First-principles data

Q: What does r2SCAN meta-GGA give for Ga1 Mn3 Ni12 [#123]?
A: The electron occupation of the 3d subshell per manganese atom is 5.7, the Mn 3d-band center vs. EF (occupied states) is -2.55 eV, the electron occupation of the 3d subshell per nickel atom is 8.8, the Ni 3d-band center vs. EF (occupied states) is -2.10 eV, the electron occupation of the 4s subshell per gallium atom is 1.3 and the Ga 4s-band center vs. EF (occupied states) is -7.57 eV.

Task: estimate the r2SCAN meta-GGA result for CaLaPd4Ge2 [P-6m2].
Answer: electron occupation of the 5d subshell per lanthanum atom 1.9, La 5d-band center vs. EF (occupied states) -2.65 eV, electron occupation of the 4f subshell per lanthanum atom 0.2, La 4f-band center vs. EF (occupied states) -2.15 eV, electron occupation of the 4d subshell per palladium atom 9.3 and Pd 4d-band center vs. EF (occupied states) -3.38 eV

Task: estimate the r2SCAN meta-GGA result for O14 Te2 Tl2 U3 [#2].
Answer: electron occupation of the 2p subshell per oxygen atom 4.6 and oxygen 2p band centre (filled states only, valence band top at zero) -2.42 eV

Task: estimate the r2SCAN meta-GGA result for As1 Ba1 Co2 Ge1 [#107].
Answer: electron occupation of the 5p subshell per barium atom 6.0, Ba 5p-band center vs. EF (occupied states) -13.97 eV, electron occupation of the 3d subshell per cobalt atom 8.0, Co 3d-band center vs. EF (occupied states) -2.02 eV, electron occupation of the 4s subshell per germanium atom 1.6 and Ge 4s-band center vs. EF (occupied states) -8.93 eV

Q: What does r2SCAN meta-GGA give for WO3 [Pnma]?
A: The electron occupation of the 5d subshell per tungsten atom is 3.0, the tungsten 5d band centre (filled states only, valence band top at zero) is -4.42 eV, the electron occupation of the 2p subshell per oxygen atom is 4.8 and the oxygen 2p band centre (filled states only, valence band top at zero) is -2.64 eV.

Q: What does r2SCAN+rVV10 give for C6H10Br2HgN2S4 [#2]?
A: The electron occupation of the 2p subshell per carbon atom is 2.7, the carbon 2p band centre (filled states only, valence band top at zero) is -5.21 eV, the electron occupation of the 3p subshell per sulfur atom is 4.1, the sulfur 3p band centre (filled states only, valence band top at zero) is -2.32 eV, the electron occupation of the 4p subshell per bromine atom is 5.6 and the bromine 4p band centre (filled states only, valence band top at zero) is -0.87 eV.

Task: estimate the r2SCAN+rVV10 result for Rb2PbHfTe4 [P2/m].
Answer: electron occupation of the 4p subshell per rubidium atom 6.0, rubidium 4p band centre (filled states only, valence band top at zero) -11.81 eV, electron occupation of the 6s subshell per lead atom 1.9, lead 6s band centre (filled states only, valence band top at zero) -7.40 eV, electron occupation of the 6p subshell per lead atom 1.8 and electron occupation of the 5d subshell per hafnium atom 2.6

Task: estimate the r2SCAN meta-GGA result for Ag1 In1 O8 S2 [#148].
Answer: electron occupation of the 3p subshell per sulfur atom 1.2, sulfur 3p band centre (filled states only, valence band top at zero) -6.50 eV, electron occupation of the 2p subshell per oxygen atom 4.8 and oxygen 2p band centre (filled states only, valence band top at zero) -3.28 eV

Task: estimate the r2SCAN meta-GGA result for Co2 Fe1 Pt9 [#123].
Answer: electron occupation of the 3d subshell per iron atom 6.4, Fe 3d-band center vs. EF (occupied states) -4.16 eV, electron occupation of the 3d subshell per cobalt atom 7.5, Co 3d-band center vs. EF (occupied states) -2.80 eV, electron occupation of the 5d subshell per platinum atom 9.0 and Pt 5d-band center vs. EF (occupied states) -3.65 eV

Task: estimate the r2SCAN meta-GGA result for Ga3 La2 Pt4 Sb1 [#115].
Answer: electron occupation of the 5d subshell per lanthanum atom 2.0, La 5d-band center vs. EF (occupied states) -2.89 eV, electron occupation of the 4f subshell per lanthanum atom 0.2, La 4f-band center vs. EF (occupied states) -2.14 eV, electron occupation of the 5d subshell per platinum atom 9.0 and Pt 5d-band center vs. EF (occupied states) -3.68 eV

Q: What does r2SCAN meta-GGA give for As2 C1 V4 [#55]?
A: The electron occupation of the 3d subshell per vanadium atom is 4.0, the V 3d-band center vs. EF (occupied states) is -2.35 eV, the electron occupation of the 2p subshell per carbon atom is 3.3, the C 2p-band center vs. EF (occupied states) is -4.51 eV, the electron occupation of the 4s subshell per arsenic atom is 1.6 and the As 4s-band center vs. EF (occupied states) is -12.28 eV.

Q: What does r2SCAN+rVV10 give for La2 P1 Se1 [#59]?
A: The electron occupation of the 5d subshell per lanthanum atom is 2.0, the electron occupation of the 4f subshell per lanthanum atom is 0.2, the La 4f-band center vs. EF (occupied states) is -2.46 eV, the electron occupation of the 3p subshell per phosphorus atom is 3.8, the P 3p-band center vs. EF (occupied states) is -2.63 eV and the electron occupation of the 4p subshell per selenium atom is 4.5.

Task: estimate the r2SCAN meta-GGA result for Co2N [P-31m].
Answer: electron occupation of the 3d subshell per cobalt atom 7.7, Co 3d-band center vs. EF (occupied states) -2.32 eV, electron occupation of the 2p subshell per nitrogen atom 4.2 and N 2p-band center vs. EF (occupied states) -7.17 eV

Q: What does r2SCAN+rVV10 give for Tl2CaBr8 [C2/m]?
A: The electron occupation of the 6s subshell per thallium atom is 1.2, the thallium 6s band centre (filled states only, valence band top at zero) is -5.88 eV, the electron occupation of the 6p subshell per thallium atom is 1.4, the electron occupation of the 4p subshell per bromine atom is 5.4 and the bromine 4p band centre (filled states only, valence band top at zero) is -1.31 eV.

Task: estimate the r2SCAN+rVV10 result for Sn3Sb2As [I4/mmm].
Answer: electron occupation of the 5s subshell per tin atom 1.6, Sn 5s-band center vs. EF (occupied states) -6.86 eV, electron occupation of the 5p subshell per tin atom 2.3, electron occupation of the 5s subshell per antimony atom 1.6, Sb 5s-band center vs. EF (occupied states) -9.21 eV and electron occupation of the 5p subshell per antimony atom 3.3

Task: estimate the r2SCAN meta-GGA result for Pd1 Pt9 Sc2 [#123].
Answer: electron occupation of the 3d subshell per scandium atom 1.8, Sc 3d-band center vs. EF (occupied states) -3.25 eV, electron occupation of the 4d subshell per palladium atom 9.3, Pd 4d-band center vs. EF (occupied states) -2.62 eV, electron occupation of the 5d subshell per platinum atom 9.0 and Pt 5d-band center vs. EF (occupied states) -3.40 eV